Calculated properties

| formula | space group | system | experiment | method | remark | result |
|---|---|---|---|---|---|---|
| rhombohedral CrAlH6 | R-3 | - | - | PBEsol+U | - | hole conductivity effective mass (directional harmonic mean) 0.629 m₀; maximum spin magnetic moment on a single atom 2.909 Bohr magnetons |
| calcite (CaCO3) | - | (10-11) surface, a half-occupied layer of CaO2 termination above CO | surface energy = 0.23 J/m² (calcite, single crystal, (10-11) face, cleavage rhombohedron plane) | DFT (r2SCAN) | - | γ_surf 0.71 J/m^2 |
| Si0.6B0.4 glass (2.215 g/cc) | - | - | - | r2SCAN+rVV10 | a learned potential made the glass | harmonic specific heat at 500 K 1.02 kJ/(kg K); harmonic specific heat at 600 K 1.06 kJ/(kg K) |
| La8GeAs3Se4 | R-3m | - | - | r2SCAN+rVV10 | - | bare Drude plasma energy 3.78 eV; position of the lowest plasmon resonance 1.16 eV; width of the transparent region above the plasmon frequency 0.05 eV; solar-weighted absorptance of an optically thick sample 65 %; daylight transmission at 10 nm thickness 60 %; spectral extent of optical hyperbolicity 0.00 eV |
| cubic Ir6Al2B | Fm-3m | - | - | DFT (r2SCAN) | - | ΔEf -0.44 eV per atom |
| Cd4Se3S | Pmn21 | at 300 K | - | r2SCAN+rVV10 | - | phonon thermal conductivity 4.5 W/m·K; monoisotopic lattice thermal conductivity 4.6 W/m·K; phonon thermal conductivity for a grain size of 100 nm 2.2 W/m·K; lattice component of thermal diffusivity 3.1 mm²/s; CV 1.44 MJ/(m³ K); mode-heat-capacity-weighted average anharmonic linewidth as a percentage of frequency 2.5 |
| BaSc2Pt9 | R-3m | - | - | DFT (r2SCAN) | - | plasma energy ħω_p 3.44 eV; rms Fermi velocity ⟨v_F²⟩^(1/2) 3.18 ×10⁵ m/s; ρλ 14.6 ×10⁻¹⁶ Ω m²; minimum plasma frequency 2.48 eV; ħω_p (max) 3.82 eV; resistivity–mean free path product along the best axis 12.1 ×10⁻¹⁶ Ω m² |
| orthorhombic SrIn2Se4 | Cccm | - | - | r2SCAN+rVV10 | - | avg. on-site spring constant k of Sr 53 N/m; avg. on-site spring constant k of In 143 N/m; avg. on-site spring constant k of Se 103 N/m |
| orthorhombic TaW3 | Cmmm | - | - | DFT (r2SCAN) | - | shear modulus μ 129 GPa; Young's modulus (Y) 337 GPa; transverse contraction ratio 0.31; ρ 18.6 g/cc; bulk modulus 289 GPa; universal anisotropy index A^U 0.08 |
| tetragonal Be2SnGeP4 | I-4 | - | - | r2SCAN + spin-orbit coupling | - | a-axis electrical conductivity per relaxation time σ/τ of the undoped material at 600 K 0.00011 ×10¹⁸ per Ω m s; a-axis electrical conductivity per relaxation time σ/τ of the undoped material at 900 K 0.0088 ×10¹⁸ per Ω m s; σc/τ (undoped, 600 K) 5.8e-05 ×10¹⁸ per Ω m s; σc/τ (undoped, 900 K) 0.0050 ×10¹⁸ per Ω m s |
| orthorhombic Na2LiCaCl5 | Cmc2_1 | - | - | r2SCAN+rVV10 | - | energy above the convex hull 49 meV atom⁻¹; E_coh 3.72 eV per atom; ρ 2.16 g/cc |
| hexagonal Fe3PbGe2 | P-6m2 | - | - | DFT (PBEsol) | - | calculated energy gap 0.00 eV |
| Fr2AsOF5 | I4mm | - | - | r2SCAN shifted to the HSE06 gap | - | RI (long-wavelength limit) 1.51; ion-clamped dielectric constant 2.28; real refractive index (589 nm) 1.52; static electronic birefringence 0.016; 589 nm birefringence 0.016; reciprocal dispersive power 72 |
| orthorhombic TcP3 | Pnma | - | - | DFT (r2SCAN) | - | bulk elastic modulus 169 GPa |
| trigonal CaYPd2Ga2 | P-3m1 | - | - | DFT (r2SCAN) | - | V/N 20.8 Å^3/atom |
| LaAuIn | P-62m | - | - | DFT (r2SCAN) | - | maximum phonon energy 19 meV |
| B11 TiAu | P4/nmm | (001) surface | - | DFT (r2SCAN) | - | r2SCAN molecular adsorption energy of H2O -0.28 eV |
| Ba3In2Si4 | C2/m | - | - | DFT (r2SCAN) | - | average Bader volume per Ba atom 28.2 Å³; average Bader volume per In atom 25.0 Å³; average Bader volume per Si atom 29.7 Å³ |
| monoclinic K2TeCl6 | P2_1/c | - | - | r2SCAN+rVV10 | - | average partial charge on potassium by Bader partitioning 0.88 e; average partial charge on tellurium by Bader partitioning 1.82 e; average partial charge on chlorine by Bader partitioning -0.60 e |
| Na4PaU3N8 | R-3m | - | - | DFT (r2SCAN) | - | calculated Eg^SOC 0.63 eV |
| tetragonal Mn5PtAs2 | P4/nmm | - | - | r2SCAN+rVV10 | - | ΔEf -0.46 eV per atom |
| PbSe2 | I4/mcm | - | - | vdW-DF3-opt2 | - | min. optical phonon freq. at Γ (imag. as negative) -37.82 1/cm |
| Pm-3m HoHg(110) on F-43m SiC(110) | - | - | - | r2SCAN+rVV10 with HSE06 band edges | this method failed a lab check: a barrier's change between two metals on one substrate; 4f levels left out | electron injection barrier 0.58 eV; hole injection barrier 1.64 eV |
| KGaThCl6 | P-31c | - | - | r2SCAN+rVV10 | - | calculated energy gap 3.88 eV |
| tetragonal ordered Ba0.5Ca0.5Te2 | P4/nbm | - | - | r2SCAN+rVV10 | - | energy above the convex hull 34 meV atom⁻¹; E_coh 3.74 eV per atom; ρ 5.50 g/cc; formation energy per atom including spin-orbit coupling -1.324 eV per atom |
| CaSn4Te5 | I4/mmm | - | - | r2SCAN+rVV10 | - | energy above the convex hull 10 meV atom⁻¹; E_coh 3.46 eV per atom; ρ 6.00 g/cc; formation energy per atom including spin-orbit coupling -0.589 eV per atom |
| monoclinic MgNiP4O12 | C2/c | - | - | r2SCAN+U | - | bulk elastic modulus 71 GPa |
| Ca7ZrN6 | Ibam | - | - | hybrid DFT (HSE06) | - | calculated energy gap 2.08 eV |
| PbZnSe2 | - | sheet, bilayer, parallel stacking, Se above a hollow site | - | DFT-LDA | - | near-Fermi-level density of states (DOS, window half-width ≈ 0.2 eV) 0.389 states/eV per atom |
| monolayer MoSi2N4 on Ta(100) | - | - | - | r2SCAN+rVV10 | the sheet didn't stay whole | unrelaxed interfacial cleavage energy 0.891 J/m^2; interlayer spacing at the contact 2.51 Å; contact work function 3.93 eV; VL shift on addition of the two-dimensional layer -0.489 eV |
| hexagonal Ta3Te4 | P6_3/m | (0001) surface, thickness t = 7.1 Å | - | MACE-MPA-0 (machine-learned potential) | - | γ_surf 0.53 J/m^2 |
| YF3 (010) on Te (10-10) | - | - | - | r2SCAN+rVV10 with HSE06 band edges | - | valence-band edge of YF3 above that of Te -6.15 eV; conduction-band edge of YF3 above that of Te 3.76 eV |